Calculated properties

Compound & Symmetry & Method & Remark & Result & measured \\
\hline
MnAg$_{2}$CO$_{2}$F$_{5}$ & P$\bar{1}$ & r2SCANh & - & largest atom-resolved magnetic moment 3.25 μ_B; μ$_{0M}$ 0.00 T; energy of the lowest non-ferromagnetic order relative to the ferromagnetic state -31 meV per magnetic atom & - \\
V$_{2}$Fe$_{2}$O$_{7}$ & C2/c & r2SCAN+U & - & largest atom-resolved magnetic moment 3.32 μ_B; μ$_{0M}$ 0.00 T; energy of the lowest non-ferromagnetic order relative to the ferromagnetic state -4 meV per magnetic atom & - \\
BeGd$_{2}$SrO$_{5}$ & Pna2$_{1}$ & DFT-r2SCAN & the magnetic order is undecided & largest atom-resolved magnetic moment 6.88 μ_B; μ$_{0M}$ 0.00 T; energy of the lowest non-ferromagnetic order relative to the ferromagnetic state -2 meV per magnetic atom & - \\
V$_{2}$Ta$_{2}$TiO$_{10}$ & P$\bar{4}$2$_{1}$m & DFT-HSE06 & the magnetic order is undecided & largest atom-resolved magnetic moment 1.54 μ_B; μ$_{0M}$ 0.00 T; energy of the lowest non-ferromagnetic order relative to the ferromagnetic state -2 meV per magnetic atom & - \\
Mo$_{2}$WN$_{6}$ & P1 & DFT-r2SCAN & - & largest atom-resolved magnetic moment 0.54 μ_B; μ$_{0M}$ 0.00 T; magnitude of the spin polarization at the Fermi level 0.00 % & - \\
Ta2Nb3O12 & Pbcn & DFT-r2SCAN & the magnetic order is undecided & largest atom-resolved magnetic moment 0.08 μ_B; μ$_{0M}$ 0.03 T; magnitude of the spin polarization at the Fermi level 47 %; energy of the lowest non-ferromagnetic order relative to the ferromagnetic state 1 meV per magnetic atom & - \\
Co2W4O11Te2 & I4/mmm & DFT-r2SCAN & the magnetic order is undecided & largest atom-resolved magnetic moment 1.85 μ_B; μ$_{0M}$ 0.15 T; magnitude of the spin polarization at the Fermi level 1 %; energy of the lowest non-ferromagnetic order relative to the ferromagnetic state 0.0 meV per magnetic atom & - \\
Co5Pt & C2/m & DFT-r2SCAN & - & largest atom-resolved magnetic moment 2.08 μ_B; μ$_{0M}$ 1.65 T; magnitude of the spin polarization at the Fermi level 68 %; energy of the lowest non-ferromagnetic order relative to the ferromagnetic state 71 meV per magnetic atom & - \\
RbNaMn2P2 & P4/nmm & r2SCAN+rVV10 & - & largest atom-resolved magnetic moment 3.81 μ_B; μ$_{0M}$ 0.00 T; energy of the lowest non-ferromagnetic order relative to the ferromagnetic state -507 meV per magnetic atom & - \\
Cu$_{11}$Y$_{6}$O$_{24}$ & P$\bar{1}$ & r2SCAN+U & the magnetic order is undecided & largest atom-resolved magnetic moment 0.63 μ_B; μ$_{0M}$ 0.03 T; energy of the lowest non-ferromagnetic order relative to the ferromagnetic state -1 meV per magnetic atom & - \\
Ni$_{17}$Y$_{2}$ & P6$_{3}$/mmc & DFT-r2SCAN & - & largest atom-resolved magnetic moment 0.66 μ_B; μ$_{0M}$ 0.45 T; magnitude of the spin polarization at the Fermi level 67 %; energy of the lowest non-ferromagnetic order relative to the ferromagnetic state 23 meV per magnetic atom & saturation moment per atom = 0.259 μB \\
Ti$_{2}$MnGeO$_{6}$ & R3 & r2SCAN+U & - & largest atom-resolved magnetic moment 4.30 μ_B; μ$_{0M}$ 0.00 T; energy of the lowest non-ferromagnetic order relative to the ferromagnetic state -6 meV per magnetic atom & - \\